First-principles data

Co6Ge2Si (P-6) was studied in DFT-PBEsol (remark: another spin order may be lower), where its net moment equals 5.52 μB/formula unit. Within DFT-r2SCAN, ZrBeP (P63/mmc) is found to have a net moment of 0.00 μB/formula unit. triclinic Ca3Al2Ir2O12 (P1) was studied in r2SCAN+rVV10, where its net moment equals 0.00 μB/formula unit. Within DFT-r2SCAN, orthorhombic RbLiSi2O5 (P2_12_12) is found to have a net moment of 0.00 μB/formula unit. Within DFT-PBEsol, trigonal EuInAlGe2 (P3m1) (remark: another spin order may be lower) is found to have a net moment of 6.90 μB/formula unit. Within r2SCAN+rVV10, rhombohedral KPd2In3 (R-3m) is found to have a net moment of 0.00 μB/formula unit. Within DFT-r2SCAN, monoclinic Nb4C3 (C2/m) is found to have a net moment of 0.00 μB/formula unit. Within r2SCAN+U, monoclinic Cr2Ti3SiO10 (C2) is found to have a net moment of 0.00 μB/formula unit. orthorhombic NaLiBeCl4 (Ama2) was studied in DFT-PBE, where its net moment equals 0.00 μB/formula unit. Ni2Ga4O9 (Pbam) was studied in PBE+U (remark: another spin order may be lower), where its net moment equals 2.00 μB/formula unit. Within DFT-PBE, orthorhombic Nb3FeCo3B7 (Cmcm) is found to have a net moment of 0.00 μB/formula unit. tetragonal MnRh4 (I4/m) was studied in DFT (LDA) (remark: not the ground state), where its net moment equals 2.62 μB/formula unit. orthorhombic CeRhCd (Cmcm) was studied in DFT-r2SCAN (remark: the magnetic order is undecided), where its net moment equals 0.00 μB/formula unit. MgLa4Mn (F-43m) was studied in DFT-PBE (remark: another spin order may be lower), where its net moment equals 1.3 μB/formula unit. Within r2SCANh, tetragonal PdSe (palladium(II) selenide) (P4_2/m) is found to have a net moment of 0.00 μB/formula unit. hexagonal potassium antimonide was studied in r2SCAN+rVV10, where its net moment equals 0.00 μB/formula unit. Within DFT-r2SCAN, orthorhombic Zr3Mn4Ge4 (Immm) is found to have a net moment of 0.00 μB/formula unit. Within DFT-r2SCAN, rhombohedral MoF3 (molybdenum trifluoride) (R-3c) is found to have a net moment of 0.00 μB/formula unit. Within DFT-r2SCAN, tetragonal MgCdSi2P4 (I-4) is found to have a net moment of 0.00 μB/formula unit. Within DFT-PBE, tetragonal Mn3O4 (trimanganese tetraoxide) (I4_1/a) is found to have a net moment of 3.00 μB/formula unit. orthorhombic Y2MnIr2 (Immm) was studied in DFT-r2SCAN, where its net moment equals 0.00 μB/formula unit. tetragonal CaNi2F8 (I422) was studied in DFT-r2SCAN (remark: another spin order may be lower), where its net moment equals 2.00 μB/formula unit. Within DFT-r2SCAN, orthorhombic Ca3RuO5 (P2_12_12_1) is found to have a net moment of 0.00 μB/formula unit. Tb3NS3 (Pnma) was studied in r2SCAN+rVV10 (remark: 4f moments left out), where its net moment equals 0.00 μB/formula unit. tetragonal CaFeSb2 (P4/nmm) was studied in DFT-r2SCAN, where its net moment equals 0.00 μB/formula unit. Within DFT-r2SCAN, hexagonal CaAs2O6 (P6_3/mcm) is found to have a net moment of 0.00 μB/formula unit. Within PBE+U, orthorhombic NaCrMnO4 (Pnma) (remark: other calculations of this phase find no net moment) is found to have a net moment of 6.00 μB/formula unit. PtNiF2 (R-3m) was studied in rev-vdW-DF2, where its net moment equals 2.01 μB/formula unit. Within DFT-r2SCAN, orthorhombic Cd2Nb2O7 (cadmium pyroniobate) (Ima2) is found to have a net moment of 0.00 μB/formula unit. tetragonal CuCo7 (P4/mmm) was studied in DFT-PBEsol (remark: another spin order may be lower), where its net moment equals 11.33 μB/formula unit. cubic CePd6Bi (Fm-3m) was studied in DFT-PBE, where its net moment equals 0.43 μB/formula unit. Within DFT-PBE, orthorhombic CoRu (Cmme) (remark: another spin order may be lower) is found to have a net moment of 2.31 μB/formula unit.